Computed values

When Sc2Cu3Al5 (Cmc21) is calculated with PBEsol, the unit cell volume is 624.4 Å³ and the number of atoms in the cell is 40. We ran r2SCAN+rVV10 on GaAlSb₂ (I4̄2d) and found that its unit cell volume is 461.1 Å³, its number of formula units Z is 4 and its volume per atom is 28.82 Å³. We ran r2SCAN+rVV10 on InPaO₃ (R3m) and found that its unit cell volume (hexagonal axes, Z = 3) is 245.9 Å³ and its volume per atom is 16.39 Å³. We ran HSE03 on HgCd₂TeSe₂ (Cm) and found that its unit cell volume (12 atoms) is 375.7 Å³ and its volume per atom is 31.31 Å³. When Ni₃B (Cmcm) is calculated with PBEsol, the unit cell volume is 145.3 Å³ and the number of atoms in the cell is 16. We ran PBEsol on MoSe₃ (P6₃22) and found that its unit cell volume (Z = 2) is 179.1 Å³. When Ba₃Au₂Cu₂As₄ (P3̄m1) is calculated with MACE-MPA-0 (machine-learned potential), the unit cell volume is 286.7 Å³ and the number of formula units Z is 1. When MgZrPt₄Ga₂ (Amm2) is calculated with PBEsol, the unit cell volume is 259.3 Å³, the number of formula units Z is 2 and the volume per atom is 16.21 Å³.